Q: What does PW91 give for rutile VO2 in P42/mnm?
A: The net magnetic moment is 1.00 μB per formula unit.

Q: What does r2SCAN meta-GGA give for the titanium nitride Ti<sub>5</sub>N<sub>2</sub> in C2/c?
A: The net magnetic moment is 0.00 μB per formula unit.

Q: What does GGA-PBE give for HSeY in P6<sub>3</sub>/mmc?
A: The net magnetic moment is 0.00 μB per formula unit.

Q: What does r²SCAN+rVV10 give for Cs<sub>2</sub>Cu<sub>2</sub>GeS<sub>6</sub>Ti in C2?
A: The net magnetic moment is 0.00 μB per formula unit.

Q: What does r²SCAN+U give for lithium nickel oxide in C2/m (remark: the magnetic order is undecided)?
A: The net magnetic moment is 0.00 μB per formula unit.

Q: What does PW91 give for CoAuCu in P3m1?
A: The net magnetic moment is 0.00 μB per formula unit.

Task: estimate the HSE06+D3 result for GeHfTe<sub>4</sub> in Cmc2<sub>1</sub>.
Answer: net magnetic moment 0.00 μB per formula unit

Task: estimate the r2SCAN meta-GGA result for the hafnium tantalum carbide HfTa<sub>3</sub>C<sub>2</sub> in P-3m1.
Answer: net magnetic moment 0.00 μB per formula unit

Task: estimate the r²SCAN+rVV10 result for rubidium zirconate in Cmcm.
Answer: net magnetic moment 0.00 μB per formula unit

Task: estimate the r²SCAN+rVV10 result for the potassium cobalt phosphide KCoP in P4/nmm.
Answer: net magnetic moment 0.00 μB per formula unit

Task: estimate the HSE06 hybrid DFT result for MnPb<sub>2</sub> intermetallic in I4/mcm (remark: not the ground state).
Answer: net magnetic moment 4.00 μB per formula unit

Task: estimate the r2SCAN meta-GGA result for B<sub>8</sub>La<sub>2</sub>O<sub>15</sub> in P2/c.
Answer: net magnetic moment 0.00 μB per formula unit

Q: What does r2SCAN meta-GGA give for Pd<sub>6</sub>Bi intermetallic in R-3m?
A: The net magnetic moment is 0.00 μB per formula unit.

Task: estimate the r²SCAN+U+rVV10 result for InVF2 in R-3m.
Answer: net magnetic moment 0.00 μB per formula unit

Q: What does BEEF-vdW give for the plutonium bismuth antimonide Pu<sub>2</sub>BiSb in P4/mmm (remark: another spin order may be lower)?
A: The net magnetic moment is 10.16 μB per formula unit.

Q: What does r2SCAN meta-GGA give for the yttrium scandium oxide YSc<sub>4</sub>O<sub>6</sub> in Cmcm?
A: The net magnetic moment is 0.00 μB per formula unit.

Task: estimate the HSEsol result for the thallium magnesium zinc chloride Tl<sub>24</sub>MgZn<sub>7</sub>Cl<sub>40</sub> in I-4m2.
Answer: net magnetic moment 0.00 μB per formula unit

Q: What does r²SCAN+rVV10 give for Ge<sub>2</sub>Se<sub>3</sub> in Cmc2<sub>1</sub>?
A: The net magnetic moment is 0.00 μB per formula unit.

Task: estimate the r2SCAN meta-GGA result for the zirconium aluminum oxide Zr<sub>2</sub>AlO in P6<sub>3</sub>/mmc.
Answer: net magnetic moment 0.00 μB per formula unit

Q: What does r2SCAN meta-GGA give for CaCo2Si2 in I4/mmm?
A: The net magnetic moment is 0.00 μB per formula unit.

Task: estimate the r²SCAN+rVV10 result for BiClO<sub>2</sub>Pb in I4mm.
Answer: net magnetic moment 0.00 μB per formula unit

Q: What does r2SCAN meta-GGA give for potassium hexachlororuthenate(IV) in C2/m?
A: The net magnetic moment is 0.00 μB per formula unit.

Task: estimate the r2SCAN meta-GGA result for BiCuO<sub>18</sub>Sr<sub>5</sub>Ti<sub>5</sub> in P3 (remark: the magnetic order is undecided).
Answer: net magnetic moment 2.00 μB per formula unit

Q: What does GGA-PBE give for LaRh<sub>2</sub>Ga<sub>3</sub> intermetallic in Cmmm?
A: The net magnetic moment is 0.00 μB per formula unit.

Q: What does r2SCAN meta-GGA give for Sc<sub>12</sub>CuIn<sub>3</sub> intermetallic in P4/mmm?
A: The net magnetic moment is 5.88 μB per formula unit.

Task: estimate the DFT-LDA result for CsCl-type cobalt monosilicide (remark: doubtful).
Answer: net magnetic moment 0.28 μB per formula unit

Task: estimate the r2SCAN meta-GGA result for CoNi<sub>3</sub>Pd<sub>4</sub> intermetallic in R3m (remark: another spin order may be lower).
Answer: net magnetic moment 5.75 μB per formula unit

Task: estimate the r2SCAN meta-GGA result for Hf2Ta3C5 in C2/m.
Answer: net magnetic moment 0.00 μB per formula unit

Q: What does r2SCAN meta-GGA give for the palladium silver telluride Pd<sub>5</sub>AgTe in P4/mmm?
A: The net magnetic moment is 0.00 μB per formula unit.

Q: What does DFT-LDA give for In2Ga2ZnCuO8 in Pm (remark: another spin order may be lower)?
A: The net magnetic moment is 1.01 μB per formula unit.

Q: What does GGA-PBE give for CoAl2CrO6 in Cm?
A: The net magnetic moment is 0.00 μB per formula unit.

Q: What does rMS-RPBEl give for chromium trihydride in Pm-3m (remark: another spin order may be lower)?
A: The net magnetic moment is 2.60 μB per formula unit.